PET-OMat-S (machine-learned potential) gives YAsSb in P4/nmm, no. 129 a volume of 25.2 Å³ per atom.
r2SCAN + spin-orbit coupling predicts that free holes in RuGa3 in P42/mnm, no. 136 (remark: The undoped crystal's own electrons and holes change the coefficient by 10 μV/K or more up to 10¹⁸ per cm³ at 600 K and up to 10¹⁹ at 900 K, and the second set's often at heavier doping and lower temperature too. Those values hang on the gap, and on giving electrons and holes the same relaxation time. HSE06 gives these bands a gap of 0.80 eV) has a S (300 K, doping 1e+18 cm⁻³) of 479 μV/K, a S (300 K, doping 1e+19 cm⁻³) of 285 μV/K, a S (300 K, doping 1e+20 cm⁻³) of 118 μV/K and a S (300 K, doping 1e+21 cm⁻³) of 47 μV/K.
r²SCAN gives LaY2C6 in C2/m, no. 12 a light transmittance τ_v of a 10 nm layer of 83 %, a hyperbolic bandwidth of 0.00 eV and a ⟨ε_2^inter⟩ (800–2500 nm) of 4.5.
r²SCAN predicts that inverse spinel Zn2SnO4 in P4122, no. 91 (calculated at 300 K) has a κ_L along a of 9.5 W/m·K, a lattice contribution to the b-axis thermal conductivity of 9.5 W/m·K and a lattice thermal conductivity along the c axis of 9.9 W/m·K.
MS1 gives CaSn2Te3 in Immm (remark: doubtful: it includes the strain energy of another functional's geometry) an E_form of -0.72 eV/atom.
HSE06 + spin-orbit coupling gives electrons in Sr7W4O19 in C2/m a S (900 K, doping 1e+18 cm⁻³) of -733 μV/K, a S (900 K, doping 1e+19 cm⁻³) of -534 μV/K, a S (900 K, doping 1e+20 cm⁻³) of -335 μV/K and a S (900 K, doping 1e+21 cm⁻³) of -134 μV/K.
r2SCAN+rVV10 with HSE06 band edges gives a Pr2O2S(01-11) [P-3m1]/Si(100) [Fd-3m] stack (remark: 4f levels left out) an E_v(Pr2O2S) - E_v(Si) of -2.32 eV and an E_c(Pr2O2S) - E_c(Si) of 0.440 eV.
r2SCAN + spin-orbit coupling gives AgZn2BO4 in I-42m, no. 121 (remark: The undoped crystal's own electrons and holes change the coefficient by 10 μV/K or more up to 10¹⁹ per cm³ at 900 K, and the second set's often at heavier doping and lower temperature too. Those values hang on the gap, and on giving electrons and holes the same relaxation time. r2SCAN usually makes a gap too narrow. HSE06 gives these bands a gap of 2.09 eV) an intrinsic thermopower at 600 K with a scattering rate proportional to the density of states of -750 μV/K and an intrinsic thermopower at 900 K with a scattering rate proportional to the density of states of -494 μV/K.
r²SCAN predicts that BaCaRu2O8 in R-3 has a mean phonon frequency ⟨ω⟩ for Ba atoms of 71 cm-1, a mean phonon frequency ⟨ω⟩ for Ca atoms of 204 cm-1, a mean phonon frequency ⟨ω⟩ for Ru atoms of 230 cm-1 and a mean phonon frequency ⟨ω⟩ for O atoms of 390 cm-1.
r2SCAN+rVV10 gives Cs2CuCdCl6 in I4/mmm an E_hull of 15 meV/atom, a cohesive energy E_c of 3.15 eV/atom and a D_calc of 4.05 g/cm3.
TM predicts that the (010) surface of PtSTe in P21/m (13.6 Å film) has a density of electronic states g(E) within roughly 0.2 eV on either side of the Fermi level of 0.356 states/eV per atom.
r2SCAN+rVV10 predicts that BaMgF4(010) [Cmc21] on Y3Al5O12(110) [Ia-3d] has a work of separation per unit area of 1.35 J/m^2 and a shortest nearest-neighbor distance across the interface of 1.74 Å.
r²SCAN gives TaRuNiCu in Pmmm (-2.4% biaxial strain in the (001) plane, other dimensions held) a frequency of the lowest Γ-point optical mode (negative values denote imaginary frequencies) of 150.0 cm-1.
r2SCAN+U gives PbIn2UBr8 in P-1, no. 2 an effective mass of holes in a direction inclined at 18° to [111] of 1.9 m_0, an effective mass of holes in a direction inclined at 24° to [01−1] of 2.2 m_0 and an effective mass of holes in a direction inclined at 14° to [10−1] of 7.3 m_0.
r2SCAN+rVV10 predicts that C10H14CrN2NaO8 in C2/c, no. 15 has a band gap pressure coefficient of -28.0 meV/GPa, a computed ∂E_g/∂(ln V) of 0.57 eV, a computed derivative of the smallest direct gap with respect to ln V of -0.64 eV, a logarithmic volume derivative of the magnetic moment of 0.02 and an inverse volume compressibility of 20.4 GPa.
GGA-PBEsol gives Ni3Co2 in Cmmm, no. 65 a magnetic moment per atom of 1.06 Bohr magnetons per atom.